When CuMgPu2O8 in Cmmm is calculated with r2SCAN, the formation energy relative to the convex hull is 49 meV per atom, the E_coh is 5.27 eV atom⁻¹, the crystallographic density Dx is 8.06 g/cc and the formation energy per atom including spin-orbit coupling is -2.447 eV atom⁻¹.

When a neutral S vacancy in PbIn2S4 in Pnma is calculated with r²SCAN+rVV10, the net magnetic moment of the vacancy supercell relative to the pristine supercell is 0.00 μ_B.